Calculated properties

Crystal & Symmetry & Theory & Remark & Theoretical minimum vertical gap between the valence and conduction bands [eV] \\
\hline
AgZn2InS4 & I-4 & HSE06 & - & 2.11 \\
TbNi(SO4)(OH)3 & #62 & HSE06 & 4f levels left out & 5.68 \\